Calculated properties

[DD-RSH-CAM] LaTmO3 [Pnma], Zr on La's site (remark: 4f levels left out): (+1/0) thermodynamic transition level above the valence band edge = 5.80 eV, (+1/0) thermodynamic transition level below the conduction band edge = 1.95 eV, (-2/-3) thermodynamic transition level above the valence band edge = 6.65 eV, (-2/-3) thermodynamic transition level below the conduction band edge = 1.09 eV
[DD-RSH-CAM] monoclinic Mg6Se5S [C2/m, no. 12], Se-site vacancy, 4g (0, 0.33, 0) (remark: further charges may be stable): (+2/+1) thermodynamic transition level above the valence band edge = 2.44 eV, (+2/+1) thermodynamic transition level below the conduction band edge = 0.79 eV, (+1/0) thermodynamic transition level above the valence band edge = 2.55 eV, (+1/0) thermodynamic transition level below the conduction band edge = 0.68 eV
[HSE06] CdTe (cadmium telluride), Te on the Cd site (remark: further charges may be stable): (+2/+1) thermodynamic transition level above the valence band edge = 0.27 eV, (+2/+1) thermodynamic transition level below the conduction band edge = 1.31 eV, (+1/0) thermodynamic transition level above the valence band edge = 0.49 eV, (+1/0) thermodynamic transition level below the conduction band edge = 1.08 eV, (0/-2) thermodynamic transition level above the valence band edge = 1.45 eV, (0/-2) thermodynamic transition level below the conduction band edge = 0.12 eV
[r2SCAN with HSE06 band edges] monoclinic V2O3(SeO4)2 [C2/c, no. 15], Co on the vanadium site: (+4/+3) thermodynamic transition level above the valence band edge = 0.33 eV, (+4/+3) thermodynamic transition level below the conduction band edge = 3.41 eV, (+1/0) thermodynamic transition level above the valence band edge = 1.86 eV, (+1/0) thermodynamic transition level below the conduction band edge = 1.88 eV, (0/-1) thermodynamic transition level above the valence band edge = 2.19 eV, (0/-1) thermodynamic transition level below the conduction band edge = 1.55 eV
[HSE06] tetragonal BeZnSi2As4 [I-4, no. 82], As-site vacancy: (+1/0) thermodynamic transition level above the valence band edge = 0.57 eV, (+1/0) thermodynamic transition level below the conduction band edge = 1.19 eV, (0/-1) thermodynamic transition level above the valence band edge = 0.74 eV, (0/-1) thermodynamic transition level below the conduction band edge = 1.02 eV
[r2SCAN with HSE06 band edges] orthorhombic Ba2BN2F [Pnma, no. 62], interstitial H: (+1/-1) thermodynamic transition level above the valence band edge = 2.19 eV, (+1/-1) thermodynamic transition level below the conduction band edge = 1.50 eV
[r2SCAN+rVV10 with HSE06 band edges] rhombohedral Sb2TeSe2 [R3m, no. 160], Sb-site vacancy, Wyckoff position 3a (0, 0, 0.21): (0/-1) thermodynamic transition level above the valence band edge = 0.00 eV, (0/-1) thermodynamic transition level below the conduction band edge = 0.64 eV, (-1/-2) thermodynamic transition level above the valence band edge = 0.01 eV, (-1/-2) thermodynamic transition level below the conduction band edge = 0.64 eV, (-2/-3) thermodynamic transition level above the valence band edge = 0.01 eV, (-2/-3) thermodynamic transition level below the conduction band edge = 0.63 eV
[HSE06] triclinic AgBi3O2(PO4)2 [P1, no. 1], Bi on the Ag site (remark: further charges may be stable): (+2/+1) thermodynamic transition level above the valence band edge = 2.99 eV, (+2/+1) thermodynamic transition level below the conduction band edge = 0.73 eV